{"formula": "calcium hexafluoroarsenate", "sg": "P-4m2", "xc": "r2SCAN+rVV10", "As–F nearest-neighbor distance [angstrom]": 1.68, "Ca–F nearest-neighbor distance [angstrom]": 2.53}
{"formula": "NaMgAsO4", "sg": "I-4", "xc": "r2SCAN", "As–O nearest-neighbor distance [angstrom]": 1.69, "Mg–O nearest-neighbor distance [angstrom]": 1.96, "Na–O nearest-neighbor distance [angstrom]": 2.35}
{"formula": "YZn3Mn4O12", "sg": "Im-3", "xc": "r2SCAN+U", "Mn–O nearest-neighbor distance [angstrom]": 1.92, "Zn–O nearest-neighbor distance [angstrom]": 2.01, "Y–O nearest-neighbor distance [angstrom]": 2.54}
{"formula": "K3GdGe3O8(OH)2", "sg": "Pnma", "xc": "r2SCAN", "O–H nearest-neighbor distance [angstrom]": 1.00, "Ge–O nearest-neighbor distance [angstrom]": 1.71, "Gd–O nearest-neighbor distance [angstrom]": 2.24, "K–O nearest-neighbor distance [angstrom]": 2.69}
{"formula": "La2CoIr3Si4", "sg": "P-4m2", "xc": "r2SCAN", "Co–Si nearest-neighbor distance [angstrom]": 2.37, "Ir–Si nearest-neighbor distance [angstrom]": 2.37, "La–Si nearest-neighbor distance [angstrom]": 3.21}
{"formula": "Sc6RhSb2", "sg": "P-62m", "xc": "r2SCAN", "Sc–Rh nearest-neighbor distance [angstrom]": 2.69, "Sc–Sb nearest-neighbor distance [angstrom]": 3.00}
{"formula": "GeVTe4", "sg": "Cmc21", "xc": "r2SCAN+rVV10", "Ge–V nearest-neighbor distance [angstrom]": 2.65, "minimum Te–Te interatomic distance [angstrom]": 2.67, "Ge–Te nearest-neighbor distance [angstrom]": 2.68}
{"formula": "C18H12Cl2MnN6", "sg": "P-1", "xc": "r2SCAN+rVV10", "C–H nearest-neighbor distance [angstrom]": 1.08, "C–N nearest-neighbor distance [angstrom]": 1.32, "Mn–N nearest-neighbor distance [angstrom]": 2.15, "Mn–Cl nearest-neighbor distance [angstrom]": 2.32}
{"formula": "RhPtIn2", "sg": "P4/mmm", "xc": "r2SCAN", "Pt–In nearest-neighbor distance [angstrom]": 2.83, "Rh–In nearest-neighbor distance [angstrom]": 2.83}
{"formula": "Ba4Sb2O", "sg": "P21/m", "xc": "r2SCAN+rVV10", "Ba–O nearest-neighbor distance [angstrom]": 2.41, "Ba–Sb nearest-neighbor distance [angstrom]": 3.40}
{"formula": "La4MgPd", "sg": "F-43m", "xc": "r2SCAN", "La–Pd nearest-neighbor distance [angstrom]": 2.99, "minimum Mg–Mg interatomic distance [angstrom]": 3.21, "La–Mg nearest-neighbor distance [angstrom]": 3.54}
{"formula": "LiCuSbO4", "sg": "Imma", "xc": "r2SCAN+U", "Sb–O nearest-neighbor distance [angstrom]": 1.98, "Cu–O nearest-neighbor distance [angstrom]": 1.99, "Li–O nearest-neighbor distance [angstrom]": 2.02}